First-principles data

formula & space group & theory & result \\
\hline
RaBi2O6 & P-31m & DFT-r2SCAN & E above hull 0.0 meV per atom; cohesive energy 4.04 eV per atom; density 7.52 g/cm^3; ΔHf (incl. SOC) -1.369 eV per atom \\
Ba3RhO5 & #127 & DFT-r2SCAN & E above hull 74 meV per atom; cohesive energy 5.09 eV per atom; density 6.13 g/cm^3 \\
SrIn2Cl4 & C2/m & r2SCAN+rVV10 & E above hull 83 meV per atom; cohesive energy 3.53 eV per atom; density 3.39 g/cm^3 \\
BaCu(SeO3)2 & #31 & DFT-r2SCAN & E above hull 9 meV per atom; cohesive energy 4.24 eV per atom; density 4.77 g/cm^3 \\
MgZn2O3 & #71 & DFT-r2SCAN & E above hull 65 meV per atom; cohesive energy 4.21 eV per atom; density 5.87 g/cm^3 \\
Cs2RbF3 & #139 & DFT-r2SCAN & E above hull 10 meV per atom; cohesive energy 3.64 eV per atom; density 4.40 g/cm^3 \\
Rb2BaFeO4 & #82 & r2SCAN+U & E above hull 68 meV per atom; density 4.51 g/cm^3 \\
Rb2Ni3NpS6 & #69 & DFT-r2SCAN & E above hull 6 meV per atom; cohesive energy 4.26 eV per atom; density 4.55 g/cm^3; ΔHf (incl. SOC) -1.128 eV per atom \\
C2H13B11KNO & #12 & r2SCAN+rVV10 & E above hull 202 meV per atom; cohesive energy 4.59 eV per atom; density 1.36 g/cm^3 \\
BeZnSn2As4 & I-4 & DFT-r2SCAN & E above hull 5 meV per atom; cohesive energy 3.16 eV per atom; density 5.35 g/cm^3; ΔHf (incl. SOC) -0.250 eV per atom \\
Rb2UAs2Se6 & #12 & r2SCAN+rVV10 & E above hull 123 meV per atom; cohesive energy 3.55 eV per atom; density 4.76 g/cm^3; ΔHf (incl. SOC) -0.845 eV per atom \\
C2H8NCl & #11 & r2SCAN+rVV10 & E above hull 51 meV per atom; cohesive energy 3.76 eV per atom; density 1.32 g/cm^3 \\